NaSCN·2H2O (C2/c) was studied in r2SCAN+rVV10 shifted to the HSE06 gap, where its zero-frequency electronic refractive index equals 1.67, its ion-clamped dielectric constant equals 2.78, its refractive index n (λ = 589 nm) equals 1.70, its zero-frequency electronic birefringence Δn(0) equals 0.370, its birefringence (λ = 589 nm) equals 0.410 and its V-number equals 30. Cs2LaGdS4 (P-3m1) was studied in r2SCAN+rVV10 shifted to the HSE06 gap, where its zero-frequency electronic refractive index equals 2.17, its ion-clamped dielectric constant equals 4.71, its refractive index n (λ = 589 nm) equals 2.28, its zero-frequency electronic birefringence Δn(0) equals 0.069, its birefringence (λ = 589 nm) equals 0.086 and its V-number equals 14. AgBiPdF6 (P42nm) was studied in r2SCAN shifted to the HSE06 gap, where its zero-frequency electronic refractive index equals 1.75, its ion-clamped dielectric constant equals 3.05, its refractive index n (λ = 589 nm) equals 1.81, its zero-frequency electronic birefringence Δn(0) equals 0.027, its birefringence (λ = 589 nm) equals 0.020 and its V-number equals 12. Within r2SCAN+rVV10 shifted to the HSE06 gap, CsHBrF (Pm) is found to have a zero-frequency electronic refractive index of 1.62, an ion-clamped dielectric constant of 2.63, a refractive index n (λ = 589 nm) of 1.64, a zero-frequency electronic birefringence Δn(0) of 0.074, a birefringence (λ = 589 nm) of 0.077 and a V-number of 44.